Ir2Ta2Sr in I4/mmm
functional: DFT (r2SCAN)
unit cell volume (10 atoms): 213.0 Å³

K3TeF in Pm-3m
functional: DFT (r2SCAN)
unit cell volume (5 atoms): 145.2 Å³

GeSb2S2Te2 in R3m
functional: rVV10
unit cell volume (hexagonal axes): 586.9 Å³
number of atoms in the cell: 21
volume per atom: 27.95 Å³

AgInTeSe in P2/m
functional: PET-MAD-S 1.6 (machine-learned potential)
unit cell volume (8 atoms): 205.9 Å³

MnGaP2O8 in C2
functional: DFT (PBEsol)
unit cell volume (Z = 2): 329.9 Å³

TiS (titanium monosulfide) in R-3m
functional: MACE-MPA-0 (machine-learned potential)
remark: doubtful: it relaxed to a cell whose proportions differ from the given one's by over 8%
unit cell volume (hexagonal axes): 267.0 Å³
number of formula units Z: 9
volume per atom: 14.83 Å³

TiHfSi2 in Pmn21
functional: PET-OMAD-S (machine-learned potential)
unit cell volume: 125.0 Å³
number of formula units Z: 2

NbSTe in R3m
functional: PBE+D3(BJ)
unit cell volume (hexagonal axes): 194.1 Å³
number of formula units Z: 3
volume per atom: 21.57 Å³

Mn3CoTi2O8 in I212121
functional: PBE+U
unit cell volume: 667.5 Å³
number of atoms in the cell: 56
volume per atom: 11.92 Å³

calcite-type scandium borate
functional: PET-MAD-S 1.6 (machine-learned potential)
unit cell volume (hexagonal axes): 300.7 Å³
number of atoms in the cell: 30
volume per atom: 10.02 Å³

Ce6Ge3Br4Cl2 in C2/m
functional: rev-vdW-DF2
unit cell volume: 900.3 Å³
number of atoms in the cell: 30

cubic potassium hexafluorosilicate
functional: DFT (PBEsol)
unit cell volume: 525.8 Å³
number of formula units Z: 4
volume per atom: 14.61 Å³

Cs2BaCdAs2 in P-4m2
functional: hybrid DFT (HSE06)
unit cell volume (Z = 1): 230.4 Å³
volume per atom: 38.41 Å³

AlTa4C3 in P63/mmc
functional: PBE0
unit cell volume: 203.0 Å³
number of formula units Z: 2

Sb2Se2S in R3m
functional: vdW-DF-cx
unit cell volume (hexagonal axes, 15 atoms): 391.8 Å³
volume per atom: 26.12 Å³

BaSnGe in Pnma
functional: DFT (r2SCAN)
unit cell volume: 811.9 Å³
number of formula units Z: 8